Calculated properties

## Ti8Pt7Al15 (space group Imm2)
DFT-r2SCAN results
energy above the convex hull: 0.0 meV per atom
cohesion energy: 5.25 eV per atom
electronic density of states at the Fermi level N(E_F): 0.13 per eV per atom
unrenormalised electronic heat capacity coefficient: 9.3 mJ/(mol K²)
density ρ: 7.74 g cm⁻³
formation energy with SOC: -0.878 eV per atom

## Ti2NiP (space group P2_1/m)
DFT-r2SCAN results
energy above the convex hull: 38 meV per atom
cohesion energy: 5.30 eV per atom
electronic density of states at the Fermi level N(E_F): 0.61 per eV per atom
unrenormalised electronic heat capacity coefficient: 5.76 mJ/(mol K²)
density ρ: 5.55 g cm⁻³

## Ba2Pt4Sn3Ge (space group P-4m2)
DFT-r2SCAN results
energy above the convex hull: 42 meV per atom
cohesion energy: 4.87 eV per atom
electronic density of states at the Fermi level N(E_F): 0.47 per eV per atom
unrenormalised electronic heat capacity coefficient: 11.1 mJ/(mol K²)
density ρ: 10.47 g cm⁻³
formation energy with SOC: -0.793 eV per atom

## La3RuAg2 (space group Immm)
DFT-r2SCAN results
energy above the convex hull: 116 meV per atom
cohesion energy: 4.17 eV per atom
electronic density of states at the Fermi level N(E_F): 0.72 per eV per atom
unrenormalised electronic heat capacity coefficient: 10.20 mJ/(mol K²)
density ρ: 7.00 g cm⁻³

## Sc2Rh3Ga2 (space group C2/m)
DFT-r2SCAN results
energy above the convex hull: 94 meV per atom
cohesion energy: 5.20 eV per atom
electronic density of states at the Fermi level N(E_F): 0.38 per eV per atom
unrenormalised electronic heat capacity coefficient: 6.23 mJ/(mol K²)
density ρ: 7.95 g cm⁻³

## Cu5Au5In2 (space group C2/m)
DFT-r2SCAN results
energy above the convex hull: 53 meV per atom
cohesion energy: 3.52 eV per atom
electronic density of states at the Fermi level N(E_F): 0.28 per eV per atom
unrenormalised electronic heat capacity coefficient: 7.9 mJ/(mol K²)
density ρ: 13.47 g cm⁻³
formation energy with SOC: -0.081 eV per atom

## Gd2ZnSb4 (space group P-4m2)
r2SCAN+rVV10 results
energy above the convex hull: 0.0 meV per atom
cohesion energy: 3.86 eV per atom
electronic density of states at the Fermi level N(E_F): 0.30 per eV per atom
unrenormalised electronic heat capacity coefficient: 5.04 mJ/(mol K²)
density ρ: 7.84 g cm⁻³
formation energy with SOC: -0.804 eV per atom

## HfIrSn (space group P-62m)
DFT-r2SCAN results
energy above the convex hull: 43 meV per atom
cohesion energy: 6.33 eV per atom
electronic density of states at the Fermi level N(E_F): 0.17 per eV per atom
unrenormalised electronic heat capacity coefficient: 1.20 mJ/(mol K²)
density ρ: 14.28 g cm⁻³
formation energy with SOC: -0.750 eV per atom

## BaAu2GaGe (space group P4/nmm)
DFT-r2SCAN results
energy above the convex hull: 16 meV per atom
cohesion energy: 3.70 eV per atom
electronic density of states at the Fermi level N(E_F): 0.47 per eV per atom
unrenormalised electronic heat capacity coefficient: 5.55 mJ/(mol K²)
density ρ: 9.78 g cm⁻³
formation energy with SOC: -0.591 eV per atom

## NaRh2O4 (space group Pnma)
DFT-r2SCAN results
energy above the convex hull: 0.0 meV per atom
cohesion energy: 4.54 eV per atom
electronic density of states at the Fermi level N(E_F): 0.18 per eV per atom
unrenormalised electronic heat capacity coefficient: 2.87 mJ/(mol K²)
density ρ: 6.63 g cm⁻³

## Ba2Mg2Pd (space group C2/c)
DFT-r2SCAN results
energy above the convex hull: 87 meV per atom
cohesion energy: 2.58 eV per atom
electronic density of states at the Fermi level N(E_F): 0.70 per eV per atom
unrenormalised electronic heat capacity coefficient: 8.25 mJ/(mol K²)
density ρ: 4.29 g cm⁻³

## GdCoC (space group P4_2/mmc)
DFT-r2SCAN results
energy above the convex hull: 0.0 meV per atom
cohesion energy: 5.74 eV per atom
electronic density of states at the Fermi level N(E_F): 0.49 per eV per atom
unrenormalised electronic heat capacity coefficient: 3.48 mJ/(mol K²)
density ρ: 8.06 g cm⁻³

## Sr4InP (space group C2/c)
DFT-r2SCAN results
energy above the convex hull: 60 meV per atom
cohesion energy: 2.86 eV per atom
electronic density of states at the Fermi level N(E_F): 0.22 per eV per atom
unrenormalised electronic heat capacity coefficient: 3.06 mJ/(mol K²)
density ρ: 3.61 g cm⁻³

## Y3CuGa3 (space group C2/m)
DFT-r2SCAN results
energy above the convex hull: 15 meV per atom
cohesion energy: 4.21 eV per atom
electronic density of states at the Fermi level N(E_F): 0.45 per eV per atom
unrenormalised electronic heat capacity coefficient: 7.49 mJ/(mol K²)
density ρ: 5.89 g cm⁻³

## Ag3Mn3TiS8 (space group R-3m)
DFT-r2SCAN results
energy above the convex hull: 23 meV per atom
cohesion energy: 3.88 eV per atom
electronic density of states at the Fermi level N(E_F): 0.22 per eV per atom
unrenormalised electronic heat capacity coefficient: 8.0 mJ/(mol K²)
density ρ: 4.76 g cm⁻³

## V3Mo2Ru (space group P4/mmm)
DFT-r2SCAN results
energy above the convex hull: 25 meV per atom
cohesion energy: 5.50 eV per atom
electronic density of states at the Fermi level N(E_F): 0.64 per eV per atom
unrenormalised electronic heat capacity coefficient: 9.12 mJ/(mol K²)
density ρ: 8.82 g cm⁻³

## Eu3Ag2 (space group P4/mbm)
DFT-r2SCAN results
energy above the convex hull: 2 meV per atom
cohesion energy: 2.71 eV per atom
electronic density of states at the Fermi level N(E_F): 0.84 per eV per atom
unrenormalised electronic heat capacity coefficient: 9.85 mJ/(mol K²)
density ρ: 7.26 g cm⁻³

## La4Pt3Sn (space group Pmm2)
DFT-r2SCAN results
energy above the convex hull: 49 meV per atom
cohesion energy: 5.64 eV per atom
electronic density of states at the Fermi level N(E_F): 0.60 per eV per atom
unrenormalised electronic heat capacity coefficient: 11.36 mJ/(mol K²)
density ρ: 9.67 g cm⁻³
formation energy with SOC: -1.113 eV per atom

## ThAu (space group Cmcm)
DFT-r2SCAN results
energy above the convex hull: 0.0 meV per atom
electronic density of states at the Fermi level N(E_F): 0.82 per eV per atom
unrenormalised electronic heat capacity coefficient: 3.86 mJ/(mol K²)
density ρ: 13.52 g cm⁻³
formation energy with SOC: -0.711 eV per atom

## ScMg3Pt12 (space group P4/mmm)
DFT-r2SCAN results
energy above the convex hull: 2 meV per atom
cohesion energy: 5.58 eV per atom
electronic density of states at the Fermi level N(E_F): 0.85 per eV per atom
unrenormalised electronic heat capacity coefficient: 31.8 mJ/(mol K²)
density ρ: 16.68 g cm⁻³
formation energy with SOC: -0.719 eV per atom

## MnSb3(PO4)4 (space group Pm)
r2SCAN+U results
energy above the convex hull: 86 meV per atom
electronic density of states at the Fermi level N(E_F): 0.15 per eV per atom
unrenormalised electronic heat capacity coefficient: 8.4 mJ/(mol K²)
density ρ: 4.16 g cm⁻³
formation energy with SOC: -2.097 eV per atom

## Sr3Pd3Ga2 (space group Pnma)
DFT-r2SCAN results
energy above the convex hull: 0.0 meV per atom
cohesion energy: 3.64 eV per atom
electronic density of states at the Fermi level N(E_F): 0.34 per eV per atom
unrenormalised electronic heat capacity coefficient: 6.40 mJ/(mol K²)
density ρ: 6.12 g cm⁻³

## Ti2NiRh5 (space group Pbam)
DFT-r2SCAN results
energy above the convex hull: 3 meV per atom
cohesion energy: 5.79 eV per atom
electronic density of states at the Fermi level N(E_F): 0.69 per eV per atom
unrenormalised electronic heat capacity coefficient: 12.96 mJ/(mol K²)
density ρ: 10.25 g cm⁻³

## Ta3Mn8Ga (space group P3m1)
DFT-r2SCAN results
energy above the convex hull: 60 meV per atom
cohesion energy: 4.44 eV per atom
electronic density of states at the Fermi level N(E_F): 0.58 per eV per atom
unrenormalised electronic heat capacity coefficient: 16.4 mJ/(mol K²)
density ρ: 10.62 g cm⁻³
formation energy with SOC: -0.066 eV per atom